Computed values

| Crystal | Symmetry | Functional | Remark | Result |
|---|---|---|---|---|
| Pd₁₁Ag₂₄Te | Cm | r2SCAN | - | net moment 0.00 μB/formula unit |
| LaMnCrGe2 | I-4m2 | PBE | not the ground state | magnetic moment 4.59 μB/formula unit |
| GdNi₂Ge₂ | I4/mmm | r2SCAN | - | total magnetic moment per formula unit 0.00 μB |
| Li₂DyRhPt₂ | P3̄m1 | PBEsol | 4f moments left out | magnetic moment 0.00 μB/formula unit |
| Ba2FeSbS5 | Pnma | r2SCAN+rVV10 | - | total magnetic moment 0.00 μB/formula unit |
| YScCo₂Ge₄ | Pmma | r2SCAN | - | net magnetic moment 0.00 μB per formula unit |
| alpha-PbO2-type germanium(IV) oxide | - | r2SCANh | - | total spin moment 0.00 μB per formula unit |
| BiFeS₃ | R3m | PBE | doubtful; another spin order may be lower | net magnetic moment 2.71 μB/formula unit |
| Ta₁₇S₂ | I4/mmm | r2SCAN+rVV10 | - | magnetic moment per formula unit 0.00 μB |
| Pb2ThO4 | P4/mmm | HSE06 | - | net magnetic moment 0.00 μB/formula unit |
| ZrO(C₄O₄) | P4/m | r2SCAN | - | net moment 0.00 μB/formula unit |
| CuNpF₆ | P1̄ | r2SCAN+U | - | magnetic moment per formula unit 2.0 μB |
| CdPt(CN)₄ | Immm | r2SCAN | - | total spin moment 0.00 μB/formula unit |
| NaOsO₄ | I4₁/a | r2SCAN | - | total spin moment per formula unit 0.00 μB |
| Ca2CoNi3As4 | P-4m2 | r2SCAN | - | net magnetic moment 1.92 μB per formula unit |
| Rh₃Ir | Pmma | PBE | - | total magnetic moment per formula unit 0.00 μB |
| Ba₂ZnB₆O₁₂ | R3̄ | r2SCAN | - | magnetic moment 0.00 μB per formula unit |
| Ge₂Se₃ | P3̄m1 | rev-vdW-DF2 | - | net magnetic moment per formula unit 0.00 μB |
| normal spinel manganese gallium oxide | - | revPBE | - | magnetic moment per formula unit 0.00 μB |
| Co₂FeNi₃ | P4/mmm | LDA | another spin order may be lower | magnetic moment 7.52 μB/formula unit |
| NaMnF3 | R3c | r2SCAN+U | - | magnetic moment 0.00 μB/formula unit |
| brannerite-type magnesium metavanadate | C2/m | r2SCAN | - | net magnetic moment per formula unit 0.00 μB |
| BaSr₂Mg₂Cu₂As₂P₂ | P3̄ | HSE06 | - | magnetic moment 0.00 μB per formula unit |
| AgPu4O12 | P-1 | r2SCAN+U | - | magnetic moment per formula unit 11.00 μB |
| NaLiF2 | P-4m2 | r2SCAN+rVV10 | - | net moment 0.00 μB/formula unit |
| V₂Fe₃Al | P4/mmm | r2SCAN | other calculations of this phase find no net moment | magnetic moment 1.05 μB per formula unit |
| MoGaO₄ | I4₁md | HSE12 | other calculations of this phase find no net moment | magnetic moment per formula unit 1.00 μB |
| CuAu-type NiPt | - | PBE | - | magnetic moment 1.13 μB per formula unit |
| Fe₂PtNi | Pmmm | LDA | - | total magnetic moment per formula unit 6.19 μB |
| MgTeO₄ | P2₁/c | r2SCAN+rVV10 | - | total spin moment 0.00 μB per formula unit |
| CrSe₂ (chromium diselenide) | P3̄m1 | r2SCAN+rVV10 | - | magnetic moment 2.3 μB per formula unit |
| AgGaO2 | Pna21 | HSE06 | - | total magnetic moment 0.00 μB per formula unit |